Calculated properties

r²SCAN+SOC predicts that stannite Cu₂HgSnS₄ (under uniaxial strain of -1% in the [110] direction) has an E_strain of 0.494 meV atom⁻¹ and a stress along the uniaxial loading direction (positive for tension) of -0.742 GPa.

HSE06 gives Ba1 Ni3 Sn2 (P6₃/mmc) a calculated E_g of 0.0 eV.

r²SCAN+SOC gives n-type conduction in Ag3 S4 Sb1 (I4̄2m) (remark: The undoped crystal's own electrons and holes change the coefficient by 10 μV/K or more up to 10¹⁸ per cm³ at 600 K and up to 10¹⁹ at 900 K, and the second set's often at heavier doping and lower temperature too. Those values hang on the gap, and on giving electrons and holes the same relaxation time. r2SCAN usually makes a gap too narrow. HSE06 gives these bands a gap of 1.16 eV) a S at carrier concentration 1e+18 cm⁻³ and T = 900 K of -184 μV K⁻¹, a S at carrier concentration 1e+19 cm⁻³ and T = 900 K of -199 μV K⁻¹ and a S at carrier concentration 1e+20 cm⁻³ and T = 900 K of -108 μV K⁻¹.

r²SCAN+U predicts that Ni3V2O8 (Cmce) (at 600 K) has a phonon frequency below which 50% of the heat is carried of 76 cm^-1 and a phonon frequency below which 90% of the heat is carried of 157 cm^-1.